## Na3NbBr7 (Cm, #8)
HSE06 results
theoretical band gap: 1.5 eV

## YScTe (P4/nmm, #129)
HSE06 results
theoretical band gap: 0.0 eV

## KPbNpCl6 (P-31c, #163)
r2SCAN+rVV10 results
theoretical band gap: 1.9 eV

## NaMnPuCl6 (P-31c, #163)
r2SCAN+U+rVV10 results
theoretical band gap: 1.1 eV

## V2CrMnSi (R3m, #160)
HSE06 results
theoretical band gap: 0.5 eV

## SrAg2Si2 (I4/mmm, #139)
r2SCAN results
theoretical band gap: 0.0 eV

## KCeCu2P2 (P-3m1, #164)
HSE06 results
theoretical band gap: 0.0 eV

## La3SnO6 (R-3)
HSE06 results
theoretical band gap: 3.3 eV

## Ni2WCu (P4/mmm, #123)
PBEsol+DMFT results
theoretical band gap: 0.0 eV

## Li3CuS2 (Ibam, #72)
HSE06 results
theoretical band gap: 3.1 eV

## H3O2 (C2/c)
HSE06 results
theoretical band gap: 6.3 eV

## SnWF6 (C2/c, #15)
r2SCAN+U results
theoretical band gap: 2.2 eV

## CaTi2In4 (I4/mmm)
OFR2 results
theoretical band gap: 0.0 eV

## Ti2Co2Pd (P4/mbm, #127), (101) surface, 6.6-Å-thick slab
HSE06 results
theoretical band gap: 0.0 eV

## CaV4O8 (C2/m, #12)
r2SCAN+U results
theoretical band gap: 0.5 eV

## Gd(NO3)(OH)2 (P2_1, #4)
PBE results
theoretical band gap: 3.3 eV

## TiPtCu4 (F-43m)
HSE12 results
theoretical band gap: 0.0 eV

## Mn5Nb(PO4)6 (P1)
HSE06 results
theoretical band gap: 2.8 eV

## Ce2PuO6 (P-3m1, #164)
HSE06 results
theoretical band gap: 2.5 eV

## C14H14Cl2CuN2O2 (P-1, #2)
HSE06 results
theoretical band gap: 3.3 eV

## Zn2SiO4 (P-3m1)
LAK results
theoretical band gap: 3.3 eV
expt.: Zn2SiO4 (willemite, R-3): band gap = 5.4 eV

## Mg2Cu3Si (R-3m, #166)
r2SCAN results
theoretical band gap: 0.0 eV

## ordered Cs0.5K0.5Po (P-6m2, #187)
HSE06 results
theoretical band gap: 0.6 eV

## FeCo2 (Cmcm)
HSE06 results
theoretical band gap: 0.0 eV

## Cs2KAuO2 (P4_2/mnm, #136)
HSE06 results
theoretical band gap: 2.7 eV

## Sr3Ga4O9 (R32)
HSE06 results
theoretical band gap: 4.1 eV

## SrTeO4 (Pbcn, #60), (001) surface, 7.6-Å-thick slab
HISS results
theoretical band gap: 5.0 eV

## Hf2AuAl3 (R-3m, #166)
r2SCAN results
theoretical band gap: 0.0 eV

## YTlGeI6 (P312, #149)
LDA results
theoretical band gap: 2.4 eV

## Tl2InCl3 (Cmcm, #63)
HSE06 results
theoretical band gap: 3.0 eV

## FeNiGa2 (P4/mmm, #123)
PBEsol results
theoretical band gap: 0.0 eV

## Na3MoO4Cl (P4/nmm, #129), single point on the r2SCAN geometry
an optimally tuned hybrid with spin-orbit coupling results
theoretical band gap: 7.4 eV